DFT results

compound & symmetry & theory & result & lab value \\
\hline
Tl3CrCl5 & I4/mcm & r2SCAN+U+rVV10 & density ρ 5.62 g/cm^3; signed distance to the hull of all other phases (positive above) 96 meV atom⁻¹ & - \\
BiSBr & P3m1 & r2SCAN+rVV10 & density ρ 5.96 g/cm^3; signed distance to the hull of all other phases (positive above) 51 meV atom⁻¹; E_coh 2.97 eV atom⁻¹ & BiSBr (Pnma): density = 6.83 g/cm³ (298 K, X-ray) \\
ThMnRh₂ & Fm3̄m & r²SCAN & density ρ 10.97 g/cm^3; E_coh 5.62 eV atom⁻¹; D(EF) 0.51 per eV per atom & - \\
Cs2ThCl6 & Fm-3m & r²SCAN & density ρ 3.71 g/cm^3; signed distance to the hull of all other phases (positive above) 15 meV atom⁻¹; E_coh 4.16 eV atom⁻¹ & - \\
SrTl & Pm3̄m & r²SCAN & density ρ 7.22 g/cm^3; E_coh 2.46 eV atom⁻¹; D(EF) 0.52 per eV per atom & - \\
Pr₃Lu₂Pt₃ & P6₃/mcm & r²SCAN & density ρ 11.22 g/cm^3; signed distance to the hull of all other phases (positive above) 45 meV atom⁻¹; D(EF) 1.04 per eV per atom & - \\
hexagonal close-packed Zn & - & GGA-PBEsol & density ρ 7.552 g/cm^3; average nearest-neighbour interatomic distance 2.584 Å; a-axis length 2.584 Å; length of lattice vector c 4.971 Å; ⟨dNN⟩ (Zn site, 12-fold coordination) 2.742 Å & density = 7.14 g/cm³ (hcp, 293 K), a = 2.66, c = 4.95 Å (hcp) \\
CaFe2B2 & I4/mmm & GGA-PBE & density ρ 4.38 g/cm^3; E_coh 5.11 eV atom⁻¹; D(EF) 0.60 per eV per atom & - \\
B4TeSe5 & P1 & r2SCAN+rVV10 & density ρ 3.64 g/cm^3; signed distance to the hull of all other phases (positive above) 168 meV atom⁻¹; E_coh 4.15 eV atom⁻¹ & - \\
K₃U₄O₁₂ & R3̄m & r2SCAN+U & density ρ 6.72 g/cm^3; signed distance to the hull of all other phases (positive above) 23 meV atom⁻¹ & - \\
Ba(OH)₂ & P2₁2₁2₁ & GGA-PBE & density ρ 4.33 g/cm^3; signed distance to the hull of all other phases (positive above) 20 meV atom⁻¹; E_coh 4.31 eV atom⁻¹ & Ba(OH)2 (rhombic): density = 4.5 g/cm³ (293 K) \\
SrZn(CN₂)₂ & I4̄2d & GGA-PBEsol & density ρ 3.59 g/cm^3 & - \\
MgRuAs & P4/nmm & r²SCAN & density ρ 6.53 g/cm^3; signed distance to the hull of all other phases (positive above) 56 meV atom⁻¹; E_coh 4.09 eV atom⁻¹; D(EF) 0.64 per eV per atom & - \\
cubic perovskite CsSrF₃ & - & r²SCAN & density ρ 4.26 g/cm^3; signed distance to the hull of all other phases (positive above) 18 meV atom⁻¹; E_coh 4.69 eV atom⁻¹ & - \\
YbTa4Ge4 & P-1 & r²SCAN & density ρ 12.66 g/cm^3; E_coh 5.95 eV atom⁻¹; D(EF) 0.26 per eV per atom & - \\
Ba₃Pb₅ & Cmcm & GGA-PBE & density ρ 7.92 g/cm^3; signed distance to the hull of all other phases (positive above) -17 meV atom⁻¹; E_coh 3.07 eV atom⁻¹; D(EF) 0.55 per eV per atom & density = 8.39 g/cm³ (Pu3Pd5 type, X-ray diffraction) \\